First-principles data

When Zr₂Li₂N₃ in #166 is calculated with r2SCAN+rVV10, for the best-conducting or the mean polarisation, the photon energy at which the interband ε2 reaches 1 for the best-conducting or the mean polarization is 1.73 eV and the lowest plasmon excitation energy (polarization-averaged or polarized along the best-conducting direction) is 1.54 eV.